Calculated properties

According to r2SCAN, Hf3Zr3CoGa2 (P-62m) has an on-site magnetic moment m_Hf of 0.07 μ_B, an on-site magnetic moment m_Zr of 0.05 μ_B and an on-site magnetic moment m_Co of 0.14 μ_B.
At the r²SCAN+SOC level, InKS (Cmcm, No. 63) (remark: doubtful: it includes the strain energy of another functional's geometry) shows a formation energy from the elements of -1.0 eV atom⁻¹.
At the HSE06 level, CaVAs2O8 (C2/m, No. 12) shows a theoretical minimum direct band gap of 3.31 eV.
According to r²SCAN with HSE06 band edges, a Te self-interstitial in Be2TeSe (I-42d, No. 122) has a (2+/1+) CTL above the VBM of 0.41 eV and a (2+/1+) CTL below the CBM of 2.55 eV.
According to r²SCAN+rVV10 with HSE06 band edges, Te on I's site in ScI3 (R-3) has a (1+/0) CTL above the VBM of 0.61 eV, a (1+/0) CTL below the CBM of 2.43 eV, a (0/1−) CTL above the VBM of 1.38 eV and a (0/1−) CTL below the CBM of 1.66 eV.
According to r2SCAN, SnAgGd (P63mc, No. 186) has a volume of 24 Å³/atom.
According to r2SCAN, scheelite-type KTcO4 (I41/a) (at 300 K) has a median τph (heat carriers) of 3.2 ps.
At the r2SCAN level, Al3Nb4Zr2C3 (C2/c, No. 15) (remark: metallic, and in good metals electrons carry most of the heat) shows a ratio of bulk modulus to shear modulus of 1.54, a longitudinal speed of sound of 7.14 km s⁻¹, a transverse sound velocity of 4.21 km s⁻¹, an average sound velocity of 4.67 km s⁻¹, a Debye temperature θD of 560 K and a κ_min of 1.4 W/(m K).
According to PBEsol+DMFT at 600 K with a fixed double counting, paramagnetic, VTi2LiN4 (I-4m2, No. 119) (double counting: fixed, bands: pbesol, kelvin: 600) has an energy gap from paramagnetic DMFT of 0.0 eV, a DFT+DMFT mass enhancement factor of 1.37, a coefficient of the T-linear electronic heat capacity per formula unit in DMFT of 9.6 mJ/(mol K²), a maximum persistent local magnetic moment along one axis in the paramagnetic state (DMFT) of 0.41 μ_B and a largest single-axis instantaneous local moment from dynamical mean-field theory of 1.74 μ_B.
At the r²SCAN+rVV10 level, AuI (gold(I) iodide) (P42/ncm, No. 138) shows a theoretical smallest same-k valence-to-conduction gap with SOC of 1.82 eV.
At the r2SCAN level, Mo2BaRb2O8 (R-3m, No. 166) shows a dNN(Mo–O) of 1.76 Å, a dNN(Ba–O) of 2.76 Å and a dNN(Rb–O) of 2.79 Å.
According to r2SCAN, GaCu2TeSe2 (Cc, No. 9) has an average Bader volume of Cu of 15.4 Å^3, an average Bader volume of Ga of 15.8 Å^3, an average Bader volume of Te of 33.9 Å^3 and an average Bader volume of Se of 28.4 Å^3.
At the r2SCAN level, the (10-10) surface of Fe2Ni (P-3m1) shows a γ_surf of 2.3 J/m^2.
At the LDA level, IrAgK2Cl6 (P-3m1, No. 164) (+1% uniaxial deformation along [1-100]) shows a lowest zone-center optical phonon frequency (negative if imaginary) of -29.78 cm⁻¹.
At the r²SCAN+rVV10 level, a-Sn–Zn–In–O (18.7 at.% Sn, 9.9 at.% Zn, 9.6 at.% In and 61.8 at.% O) (remark: a learned potential made the glass) shows a high-frequency dielectric constant of 4.31 and an εs of 15.1.
According to r²SCAN with HSE06 band edges, Ca vacancy in CaIn2S4 (Cccm) (in the growth that favours it most) has an energy of defect formation with the Fermi level at the gap centre of 1.04 eV.